First-principles data

K3TlPu2S6 [C2/m]
functional: r²SCAN+rVV10
average net Bader charge per K atom: 0.81 e
average net Bader charge per Tl atom: 0.54 e
average net Bader charge per Pu atom: 1.97 e
average net Bader charge per S atom: -1.15 e

Al2Rh4MnMg [P4/mmm]
functional: r²SCAN
average net Bader charge per Mg atom: 1.61 e
average net Bader charge per Mn atom: 0.86 e
average net Bader charge per Rh atom: -1.57 e
average net Bader charge per Al atom: 1.90 e

MnZr3Sc3As2 [P-62m]
functional: r²SCAN
average net Bader charge per Sc atom: 1.26 e
average net Bader charge per Zr atom: 0.79 e
average net Bader charge per Mn atom: -2.15 e
average net Bader charge per As atom: -2.01 e

Ca3MgCu [P21/m]
functional: r²SCAN
average net Bader charge per Ca atom: 1.18 e
average net Bader charge per Mg atom: -2.05 e
average net Bader charge per Cu atom: -1.48 e

PtLuAs [P63/mmc]
functional: r²SCAN
average net Bader charge per Lu atom: 1.82 e
average net Bader charge per Pt atom: -1.19 e
average net Bader charge per As atom: -0.63 e

Pd2Sr3RaO4F4 [P4mm]
functional: r²SCAN
average net Bader charge per Ra atom: 1.63 e
average net Bader charge per Sr atom: 1.66 e
average net Bader charge per Pd atom: 0.77 e
average net Bader charge per O atom: -1.18 e
average net Bader charge per F atom: -0.86 e

Re5Nd12C15 [P-62m]
functional: r²SCAN
average net Bader charge per Nd atom: 1.65 e
average net Bader charge per Re atom: 0.31 e
average net Bader charge per C atom: -1.43 e

VCaB4 [P6/mmm]
functional: r²SCAN
average net Bader charge per Ca atom: 1.19 e
average net Bader charge per V atom: 1.40 e
average net Bader charge per B atom: -0.65 e

CuCaGe3 [I4mm]
functional: r²SCAN
average net Bader charge per Ca atom: 1.43 e
average net Bader charge per Cu atom: -0.28 e
average net Bader charge per Ge atom: -0.38 e

NaSbS2 [C2/m]
functional: r²SCAN
average net Bader charge per Na atom: 0.86 e
average net Bader charge per Sb atom: 1.25 e
average net Bader charge per S atom: -1.06 e

Tc2ThSi2 [I4/mmm]
functional: r²SCAN
average net Bader charge per Th atom: 1.82 e
average net Bader charge per Tc atom: -0.67 e
average net Bader charge per Si atom: -0.24 e

C13H11ClO4 [P-1]
functional: r²SCAN+rVV10
average net Bader charge per C atom: 0.32 e
average net Bader charge per H atom: 0.08 e
average net Bader charge per O atom: -1.20 e
average net Bader charge per Cl atom: -0.30 e

UBaTe4 [C2/m]
functional: r²SCAN+rVV10
average net Bader charge per Ba atom: 1.39 e
average net Bader charge per U atom: 1.75 e
average net Bader charge per Te atom: -0.79 e

Zn4RuSc5 [P4/mmm]
functional: r²SCAN
average net Bader charge per Sc atom: 1.47 e
average net Bader charge per Ru atom: -1.85 e
average net Bader charge per Zn atom: -1.37 e

VO2F [P1]
functional: r²SCAN
average net Bader charge per V atom: 2.39 e
average net Bader charge per O atom: -0.86 e
average net Bader charge per F atom: -0.68 e

In4Mg5 [I4/mmm]
functional: r²SCAN
average net Bader charge per Mg atom: 1.21 e
average net Bader charge per In atom: -1.51 e

PtLa3Te2 [I4/mmm]
functional: r²SCAN+rVV10
average net Bader charge per La atom: 1.55 e
average net Bader charge per Pt atom: -1.96 e
average net Bader charge per Te atom: -1.34 e

ZnPd2Zr3 [P4mm]
functional: r²SCAN
average net Bader charge per Zr atom: 1.05 e
average net Bader charge per Pd atom: -1.28 e
average net Bader charge per Zn atom: -0.35 e

Cr3Cu2AsS8 [R-3m]
functional: r²SCAN
average net Bader charge per Cu atom: 0.63 e
average net Bader charge per Cr atom: 1.40 e
average net Bader charge per As atom: 1.05 e
average net Bader charge per S atom: -0.81 e

SnInFe2O6 [P1]
functional: r²SCAN+U
average net Bader charge per Fe atom: 1.69 e
average net Bader charge per In atom: 1.98 e
average net Bader charge per Sn atom: 2.54 e
average net Bader charge per O atom: -1.31 e

A15 V3Sb [Pm-3n]
functional: r²SCAN
average net Bader charge per V atom: 0.45 e
average net Bader charge per Sb atom: -1.36 e

CaZnSbF [P4/nmm]
functional: r²SCAN
average net Bader charge per Ca atom: 1.60 e
average net Bader charge per Zn atom: 0.35 e
average net Bader charge per Sb atom: -1.07 e
average net Bader charge per F atom: -0.89 e

Ir2CaBa7O12 [R32]
functional: r²SCAN
average net Bader charge per Ba atom: 1.52 e
average net Bader charge per Ca atom: 1.52 e
average net Bader charge per Ir atom: 1.58 e
average net Bader charge per O atom: -1.28 e

Ta2Y4Si3C3 [C2/c]
functional: r²SCAN
average net Bader charge per Y atom: 1.68 e
average net Bader charge per Ta atom: 1.52 e
average net Bader charge per Si atom: -1.17 e
average net Bader charge per C atom: -2.08 e

Ga3MgCa [Cmcm]
functional: r²SCAN
average net Bader charge per Ca atom: 1.39 e
average net Bader charge per Mg atom: 1.49 e
average net Bader charge per Ga atom: -0.96 e

GdH2Cl [R-3m]
functional: r²SCAN+rVV10
average net Bader charge per Gd atom: 1.92 e
average net Bader charge per H atom: -0.61 e
average net Bader charge per Cl atom: -0.70 e

Al2AuCo [P4/mmm]
functional: r²SCAN
average net Bader charge per Co atom: -1.83 e
average net Bader charge per Au atom: -1.80 e
average net Bader charge per Al atom: 1.82 e

V2CoRh6 [Fmmm]
functional: r²SCAN
average net Bader charge per V atom: 1.26 e
average net Bader charge per Co atom: 0.08 e
average net Bader charge per Rh atom: -0.43 e

Ni4DyB [P6/mmm]
functional: r²SCAN
average net Bader charge per Dy atom: 1.59 e
average net Bader charge per Ni atom: -0.32 e
average net Bader charge per B atom: -0.32 e

Ir2RuLa4 [C2/m]
functional: r²SCAN
average net Bader charge per La atom: 1.19 e
average net Bader charge per Ru atom: -1.41 e
average net Bader charge per Ir atom: -1.67 e

Ir5NbMg2B2 [P4/mbm]
functional: r²SCAN
average net Bader charge per Mg atom: 1.67 e
average net Bader charge per Nb atom: 1.46 e
average net Bader charge per Ir atom: -1.00 e
average net Bader charge per B atom: 0.11 e

Al3W4Hf2C3 [C2/c]
functional: r²SCAN
average net Bader charge per Hf atom: 1.60 e
average net Bader charge per W atom: -0.21 e
average net Bader charge per Al atom: 0.95 e
average net Bader charge per C atom: -1.74 e